Simulation summary

Q: What does r2SCAN+rVV10 give for the Mössbauer signal from 121Sb nuclei in LaSbTeY in R3m, no. 160?
A: The Sb Mössbauer shift δ (w.r.t. InSb) is 1.44 mm/s, the quadrupole coupling eQV_zz at the Sb site is -0.61 mm/s, the Sb-site Vzz is 1.38 ×10²¹ V/m² and the asymmetry parameter η of the Sb EFG tensor is 0.00.

Q: What does DFT-r2SCAN give for the 121Sb Mössbauer spectrum of SrRhSbO6 in P312?
A: The Sb Mössbauer shift δ (w.r.t. InSb) is 7.04 mm/s, the quadrupole coupling eQV_zz at the Sb site is -2.17 mm/s, the Sb-site Vzz is 4.96 ×10²¹ V/m² and the asymmetry parameter η of the Sb EFG tensor is 0.00.

Task: estimate the r2SCAN+rVV10 result for the Mössbauer signal from 121Sb nuclei in SbSe2Sr4 in Cmcm, no. 63.
Answer: Sb Mössbauer shift δ (w.r.t. InSb) 1.30 mm/s, quadrupole coupling eQV_zz at the Sb site 6.13 mm/s, Sb-site Vzz -14.0 ×10²¹ V/m² and asymmetry parameter η of the Sb EFG tensor 0.78

Task: estimate the DFT-r2SCAN result for the Mössbauer signal from 121Sb nuclei in Au4SbSn in F-43m, no. 216.
Answer: Sb Mössbauer shift δ (w.r.t. InSb) -5.14 mm/s and quadrupole coupling eQV_zz at the Sb site 0.00 mm/s

Q: What does r2SCAN+rVV10 give for the 121Sb Mössbauer spectrum of K3CeSb2Te6 in C2/m?
A: The Sb Mössbauer shift δ (w.r.t. InSb) is -7.28 mm/s, the quadrupole coupling eQV_zz at the Sb site is 0.73 mm/s, the Sb-site Vzz is -1.67 ×10²¹ V/m² and the asymmetry parameter η of the Sb EFG tensor is 0.07.

Q: What does DFT-r2SCAN give for the Mössbauer signal from 121Sb nuclei in B2FO4Sb in P3_2, no. 145?
A: The Sb Mössbauer shift δ (w.r.t. InSb) is -8.13 mm/s, the quadrupole coupling eQV_zz at the Sb site is 10.79 mm/s, the Sb-site Vzz is -24.6 ×10²¹ V/m² and the asymmetry parameter η of the Sb EFG tensor is 0.15.

Q: What does DFT-r2SCAN give for the Mössbauer signal from 121Sb nuclei in CSb2Ti6 in I4/mmm, no. 139?
A: The Sb Mössbauer shift δ (w.r.t. InSb) is 2.78 mm/s, the quadrupole coupling eQV_zz at the Sb site is 1.52 mm/s, the Sb-site Vzz is -3.46 ×10²¹ V/m² and the asymmetry parameter η of the Sb EFG tensor is 0.54.

Q: What does DFT-r2SCAN give for the 121Sb Mössbauer spectrum of Mg4Au5Sb in P4/mmm?
A: The Sb Mössbauer shift δ (w.r.t. InSb) is -4.54 mm/s.

Q: What does DFT-r2SCAN give for the 121Sb Mössbauer spectrum of Ag6AlSb in P4/mmm?
A: The Sb Mössbauer shift δ (w.r.t. InSb) is -1.29 mm/s, the quadrupole coupling eQV_zz at the Sb site is -1.79 mm/s, the Sb-site Vzz is 4.08 ×10²¹ V/m² and the asymmetry parameter η of the Sb EFG tensor is 0.00.

Task: estimate the r2SCAN+rVV10 result for the Mössbauer signal from 121Sb nuclei in CaCs2EuSb2 in P-4m2, no. 115.
Answer: Sb Mössbauer shift δ (w.r.t. InSb) 1.24 mm/s, quadrupole coupling eQV_zz at the Sb site 2.82 mm/s, Sb-site Vzz -6.42 ×10²¹ V/m² and asymmetry parameter η of the Sb EFG tensor 0.23

Task: estimate the DFT-r2SCAN result for the Mössbauer signal from 121Sb nuclei in CSbY3 in Cmmm, no. 65.
Answer: Sb Mössbauer shift δ (w.r.t. InSb) 1.50 mm/s, quadrupole coupling eQV_zz at the Sb site -1.44 mm/s, Sb-site Vzz 3.27 ×10²¹ V/m² and asymmetry parameter η of the Sb EFG tensor 0.01

Task: estimate the r2SCAN+rVV10 result for the Mössbauer signal from 121Sb nuclei in Bi9Sb in Cm, no. 8.
Answer: Sb Mössbauer shift δ (w.r.t. InSb) -2.33 mm/s, quadrupole coupling eQV_zz at the Sb site 2.74 mm/s, Sb-site Vzz -6.24 ×10²¹ V/m² and asymmetry parameter η of the Sb EFG tensor 0.52

Task: estimate the DFT-r2SCAN result for the Mössbauer signal from 121Sb nuclei in BiP2SbZr4 in P-6m2, no. 187.
Answer: Sb Mössbauer shift δ (w.r.t. InSb) 1.30 mm/s, quadrupole coupling eQV_zz at the Sb site 2.27 mm/s, Sb-site Vzz -5.17 ×10²¹ V/m² and asymmetry parameter η of the Sb EFG tensor 0.00

Q: What does r2SCAN+rVV10 give for the Mössbauer signal from 121Sb nuclei in SbSi2Te3Y6 in C2/m, no. 12?
A: The Sb Mössbauer shift δ (w.r.t. InSb) is 1.59 mm/s, the quadrupole coupling eQV_zz at the Sb site is -0.65 mm/s, the Sb-site Vzz is 1.49 ×10²¹ V/m² and the asymmetry parameter η of the Sb EFG tensor is 0.86.

Q: What does DFT-r2SCAN give for the Mössbauer signal from 121Sb nuclei in FeSb3Ti5 in P6_3/mcm, no. 193?
A: The Sb Mössbauer shift δ (w.r.t. InSb) is 1.95 mm/s, the quadrupole coupling eQV_zz at the Sb site is 3.29 mm/s, the Sb-site Vzz is -7.51 ×10²¹ V/m² and the asymmetry parameter η of the Sb EFG tensor is 0.44.